Q: What does DFT (r2SCAN) give for Sn2Mg2Ba (P4/nmm)?
A: The imaginary dielectric function ε2 (interband only) at 0.5 eV is 13, the imaginary dielectric function ε2 (interband only) at 0.75 eV is 7.3, the imaginary dielectric function ε2 (interband only) at 1 eV is 7.2, the imaginary dielectric function ε2 (interband only) at 1.25 eV is 12, the imaginary dielectric function ε2 (interband only) at 1.5 eV is 14 and the imaginary dielectric function ε2 (interband only) at 2 eV is 22.

Q: What does r2SCAN with HSE06 band edges give for a ZrGe2/In2AsP (110) stack (remark: this method failed a lab check: a barrier's change between two contacts on one III–V crystal; this method failed a lab check: a barrier's change between two nitrides or other such compounds on Si or Ge)?
A: The ΦBn is -0.27 eV and the ΦBp is 1.02 eV.

Q: What does DFT (r2SCAN) give for Ni4Ca3As4 (Immm)?
A: The elastic shear modulus is 64 GPa and the tensile modulus is 158 GPa.

Task: estimate the DFT (r2SCAN) result for Zr2Pt9Sb (P4/mmm).
Answer: imaginary dielectric function ε2 (interband only) at 0.5 eV 16, imaginary dielectric function ε2 (interband only) at 0.75 eV 20, imaginary dielectric function ε2 (interband only) at 1 eV 28, imaginary dielectric function ε2 (interband only) at 1.25 eV 35, imaginary dielectric function ε2 (interband only) at 1.5 eV 26 and imaginary dielectric function ε2 (interband only) at 2 eV 31

Task: estimate the r2SCAN+rVV10 result for Pd3CoSe8 (C2/m).
Answer: energy per unit area required to peel a layer from the bulk 36.3 meV Å⁻², exfoliation energy per atom 143 meV/atom, interlayer binding energy for an energetically more favourable stacking 36.6 meV Å⁻², Fermi-level DOS of the isolated layer 0.33 per eV per atom and monolayer WF 5.68 eV

Q: What does r2SCAN+rVV10 give for a-B0.58K0.28Si0.14O1.29 (remark: a learned potential made the glass)?
A: The bond length averaged over all bonds is 2.076 angstrom and the energy of formation is -2.565 eV atom⁻¹.

Task: estimate the rVV10 result for MoV2S6 (R-3) (+2.4% uniaxial strain along [11-20]).
Answer: mean density of states in a window of roughly ±0.2 eV centred on EF 0.690 states/eV per atom, strain energy Es 4.618 meV/atom and applied uniaxial stress (σ > 0 for tension) 3.303 GPa

Q: What does SevenNet-0 (machine-learned potential) give for CuAl (P6/mmm) (+1.2% uniaxial strain parallel to [1-100])?
A: The min. optical phonon freq. at Γ (imag. as negative) is -91.98 cm-1.

Q: What does hybrid DFT (HSE06) give for C24H26N4O14Zn (P-1)?
A: The calculated lowest direct bandgap is 3.00 eV and the calculated band gap with SOC is 2.99 eV.

Task: estimate the DFT (r2SCAN) result for Zn5Au3Ca2 (P-4m2).
Answer: N(EF) including spin-orbit coupling 0.38 per eV per atom

Task: estimate the DFT (r2SCAN) result for a neutral phosphorus antisite on the gallium site (PGa) (next to 3 As and 1 P) in Ga3PAsSb (P3m1) (periodic cell with 36 atoms).
Answer: average outward breathing displacement of the defect's nearest neighbours 0.037 angstrom and maximum host-atom displacement Δr_max 0.105 angstrom

Q: What does r2SCAN+rVV10 give for Sr2Ag4Sb3As (P-4m2)?
A: The Sr 4d projected DOS at the Fermi level (states/eV per Sr atom) is 0.18, the Ag 4d projected DOS at the Fermi level (states/eV per Ag atom) is 0.091, the Sb 5s projected DOS at the Fermi level (states/eV per Sb atom) is 0.023, the Sb 5p projected DOS at the Fermi level (states/eV per Sb atom) is 0.50, the As 4s projected DOS at the Fermi level (states/eV per As atom) is 0.047 and the As 4p projected DOS at the Fermi level (states/eV per As atom) is 0.51.

Q: What does SCAN give for L12 Mn3Ir (Pm-3m)?
A: The site-resolved spin magnetic moment of Mn is 3.64 Bohr magnetons.
As measured, it has an ordered moment of 2.6 μB (L12 (AuCu3 type), for Mn).

Q: What does DFT (r2SCAN) give for monoclinic Bi2Te4O11?
A: The bandgap pressure coefficient αP is 6.0 meV/GPa, the calculated band-gap deformation potential dE_g/d ln V is -0.24 eV, the calculated logarithmic volume derivative of the minimum direct bandgap is 0.22 eV and the modulus of hydrostatic compression is 39.9 GPa.

Task: estimate the HSE06 + spin-orbit coupling result for CB electrons in PtRb2H4 (P42/mnm).
Answer: thermoelectric power (TEP) at 300 K with doping of 1e+18 per cubic centimetre -669 μV/K, thermoelectric power (TEP) at 300 K with doping of 1e+19 per cubic centimetre -471 μV/K, thermoelectric power (TEP) at 300 K with doping of 1e+20 per cubic centimetre -276 μV/K and thermoelectric power (TEP) at 300 K with doping of 1e+21 per cubic centimetre -93 μV/K

Q: What does r2SCAN+rVV10 with HSE06 band edges give for R-3m Bi2Te2S (0001)/P-3m1 CaMg2As2 (0001)?
A: The hole barrier from Bi2Te2S into CaMg2As2 is -0.939 eV and the electron barrier from CaMg2As2 into Bi2Te2S is -2.55 eV.

Q: What does hybrid DFT (HSE06) give for Al4V2Hf (I4/mmm)?
A: The bulk modulus K is 143 GPa.

Task: estimate the DFT (PBEsol) result for Sn2Pb2Te2SSe (Cm).
Answer: highest phonon frequency at q = 0 for the cell used in the calculation 164.2 cm-1 and formation energy referenced to the Cm phases of Pb2Sn2S3Se and Pb2Sn2Te3Se 16.46 meV/atom

Q: What does r2SCAN+rVV10 give for a-Sn0.68Ga0.21Hf0.11O1.895 (remark: a learned potential made the glass)?
A: The mass density is 6.638 g/cm^3, the tensile modulus is 128.880 GPa, the mean number of nearest neighbours around a cation is 5.726, the bond length averaged over all bonds is 2.047 angstrom and the energy of formation is -2.003 eV atom⁻¹.

Task: estimate the hybrid DFT (HSE06) result for ZrSi3C4 (P-4m2) (on the lattice of TiSi3C4).
Answer: mean nearest-neighbor separation 1.892 angstrom and ⟨dNN⟩ (Zr site, 4-fold coordination) 2.098 angstrom

Task: estimate the DFT (r2SCAN) result for In substituting for Pt in orthorhombic PtSi (Pnma) (1 in 16).
Answer: mean density of states in a window of roughly ±0.4 eV centred on EF 0.260 states/eV per atom

Task: estimate the DFT (r2SCAN) result for Zn6Ag6Sr (Immm).
Answer: formation enthalpy -0.14 eV atom⁻¹

Q: What does DFT (PBEsol) give for Ni2Ba3O6 (I4/mmm) ((100) biaxial strain, ε∥ = -2.4%, ε⊥ = 0)?
A: The mean density of states in a window of roughly ±0.4 eV centred on EF is 0.588 states/eV per atom, the spin polarization around the Fermi energy is 1.54 %, the maximum local spin moment is 0.484 Bohr magnetons and the half-trace of the in-plane stress tensor (compression negative) is -6.588 GPa.

Task: estimate the DFT (r2SCAN) result for AlZr6As2 (P-62m).
Answer: formation enthalpy -0.84 eV atom⁻¹